tetragonal Ru2SnPb3O9 [#123] by MACE-MPA-0 (machine-learned potential) → unit cell volume (Z = 1) 198.9 Å³
tetragonal AuTi2 [#139] by GGA-PBEsol → unit cell volume 99.46 Å³, number of atoms in the cell 6
HfTa5N6 [P-6m2] by r²SCAN+SOC → unit cell volume 128.7 Å³, number of formula units Z 1
γ-CuBr by r²SCAN → unit cell volume 180.9 Å³, number of atoms in the cell 8
Zr2ZnN [Cmcm] by HISS → unit cell volume (Z = 4) 248.7 Å³, volume per atom 15.54 Å³
monoclinic C14H6N4O7 [#4] by r²SCAN+rVV10 → unit cell volume 654.1 Å³, number of atoms in the cell 62
orthorhombic Ga3In8N11 [#36] by r²SCAN → unit cell volume (88 atoms) 1258 Å³
rhombohedral NiYGe2 [#166] by HSE → unit cell volume (hexagonal axes) 211.2 Å³, number of atoms in the cell 12
hexagonal HfBaS3 [#194] by r²SCAN → unit cell volume 759.0 Å³, number of formula units Z 6
tetragonal PuRb4O5 [#79] by r²SCAN → unit cell volume (Z = 2) 418.0 Å³
tetragonal PtCu [#123] by GGA-PBEsol → unit cell volume (2 atoms) 26.54 Å³
triclinic Pt3C [#2] by r²SCAN → unit cell volume (80 atoms) 1096 Å³